With r²SCAN, we obtain for La2 Mg1 Rh4 Sb3 [No. 115] an abs. cross section per particle volume (small sphere in water, 400–700 nm) of 18 μm²/μm³ and an abs. cross section per particle volume (small sphere in water, 700–1350 nm) of 7.1 μm²/μm³.
With r2SCAN+rVV10 and r2SCAN, we obtain for Ag2ScAlTe4 [I-4] (remark: signs depend on the cell's orientation) a piezo constant e14 of 0.06 C/m2, a piezo constant e15 of -0.04 C/m2, a piezo constant e31 of -0.06 C/m2 and a piezo constant e36 of -0.03 C/m2.
Calculations on Ag6 In1 Zn5 [No. 65] with r²SCAN yield an elastic tensor component C$_{11}$ of 141 GPa, an elastic tensor component C$_{12}$ of 63.1 GPa, an elastic tensor component C$_{13}$ of 101 GPa, an elastic tensor component C$_{22}$ of 142 GPa, an elastic tensor component C$_{23}$ of 97.4 GPa and an elastic tensor component C$_{33}$ of 97.7 GPa.
With r²SCAN, we obtain for As3 Cd4 Na1 [No. 166] a Cd 4d partial density of states at the Fermi level per eV per Cd atom of 0.00, an As 4s partial density of states at the Fermi level per eV per As atom of 0.00 and an As 4p partial density of states at the Fermi level per eV per As atom of 0.011.
With r2SCAN+U+rVV10, we obtain for K3Na3CuBr8 [C2/m] an asymptotic Curie temperature of -1.2 K.
With r2SCAN+U, we obtain for Cu3 Mg1 Ni4 O12 [No. 204] a heat of formation of -0.98 eV per atom.
With TASK, we obtain for AlBN2 [Pc] (+1.5% uniaxial strain along [001], other dimensions held) a calculated minimum direct band gap of 4.421 eV.
With r2SCAN+rVV10, we obtain for Au1 Bi1 Sn2 [No. 63] a N(E$_{F}$) with SOC of 0.35 per eV per atom.
With r²SCAN, we obtain for Mg2 Mn1 Rh3 [No. 65] a mean atomic volume of 14.4 Å³/atom.
With r²SCAN, we obtain for Cs4 O3 Pb1 [No. 4] a bandgap (r2SCAN, SOC not included) of 2.34 eV.
Calculations on tungsten dioxide (WO$_{2}$) [No. 225] (at 10 GPa) with PBEsol yield a lowest q = 0 optical phonon frequency ν$_{opt}$ (minus sign if imaginary) of -126.5 cm⁻¹.
Calculations on Mo2 O13 P3 [No. 2] with r2SCAN+U shifted to the HSE06 gap yield a calculated energy difference ΔE (absorption onset minus band gap) of 0.01 eV, a direct-transition absorption onset at α = 10 × 10⁴ cm⁻¹ of 3.52 eV, an α at 589 nm (direct transitions only) of 0.034 per μm and an ideal solar conversion efficiency of a 0.5 micron thick PV cell without phonon-assisted absorption of 9.3 %.
Calculations on AgPu2S4 [Fd-3m] with r2SCAN+rVV10 yield a colour parameter L* of 56, a CIELAB a* of 3, a b* (CIELAB color) of -2 and a metric chroma C*$_{ab}$ of 3.
Calculations on Cr2 Rh9 W1 [No. 160] with r²SCAN yield a Drude plasma frequency of 4.42 eV, a √⟨v_F²⟩ of 3.42 ×10⁵ m/s, a product of electrical resistivity ρ and carrier mean free path λ of 9.36 ×10⁻¹⁶ Ω m², a minimum plasma energy ħω_p of 3.33 eV, a maximum Drude plasma frequency of 4.87 eV and a figure of merit ρλ along the optimal transport axis of 7.92 ×10⁻¹⁶ Ω m².
With r2SCAN+rVV10, we obtain for the Au1 Pr1 Sb2(100) surface [No. 129] (top layer Au1 Pr1 Sb2, then Au1 Pr1 Sb2) an isotropic part of the surface stress tensor (positive for tension) of 0.4 N/m.
Calculations on Sb1 Ti1 V1 [No. 59] with r²SCAN yield a crystallographic density D$_{x}$ of 6.82 g/cm3.
With r²SCAN, we obtain for Ca1 Mn1 O1 Se1 [No. 36] a logarithmic derivative of the magnetic moment with respect to volume of 0.16 and a bulk modulus of 64.9 GPa.
Calculations on HfTiFe4 [P-3m1] with r²SCAN yield a N(E$_{F}$) with SOC of 0.50 per eV per atom and an atomisation energy per atom including spin-orbit effects of 5.08 eV per atom.
Calculations on hexagonal beryllium(0001) on top of orthorhombic titanium monosilicide (001), lattice match 2 with r2SCAN+rVV10 yield a work of separation (WoS) of 2.52 J/m², a minimum atom–atom distance between film and substrate of 2.18 angstrom and a contact potential difference V$_{CPD}$ of 1.46 eV.
With PBEsol, we obtain for Mg3 Zr2 [No. 166] (+3% biaxial strain in the (0001) plane, other dimensions held) a lowest q = 0 optical phonon frequency ν$_{opt}$ (minus sign if imaginary) of 63.27 cm⁻¹.
Calculations on a native O interstitial ($\mathrm{O_{i}}$) in Li4 O5 Se1 [No. 15] with r2SCAN with HSE06 band edges yield a trap level E$_{t}$ − E$_{v}$ (−/2−) of 2.99 eV and a trap depth E$_{c}$ − E$_{t}$ (−/2−) of 1.81 eV.
Calculations on rhombohedral double perovskite Ba$_{2}$BiTaO$_{6}$ with r²SCAN yield an EFG V$_{zz}$ (Ba) of 4.65 ×10²¹ V/m², a Ba quadrupolar asymmetry parameter η$_{Q}$ of 0.00, an abs(C$_{Q}$) for Ba of 26.5 MHz, a highest zero-field quadrupole resonance frequency of the Ba nuclei of 13.3 MHz, an EFG V$_{zz}$ (Bi) of 0.56 ×10²¹ V/m² and a Bi quadrupolar asymmetry parameter η$_{Q}$ of 0.00.
Calculations on P-3m1 MgCl2(0001) on P63/mmc InSe(0001) with r2SCAN+rVV10 yield a work of separation (WoS) of 0.177 J/m², a minimum atom–atom distance between film and substrate of 3.59 angstrom and an interfacial dipole shift of -0.0605 eV.
With r²SCAN, we obtain for orthorhombic LuAP an electron Fröhlich parameter α$_{e}$ of 1.93, a stabilisation energy of the electron polaron of 155 meV, a hole Fröhlich parameter α$_{h}$ of 4.66, an E$_{b}$ (hole polaron) of 391 meV and a mean LO phonon frequency ω$_{LO}$ of 78 meV.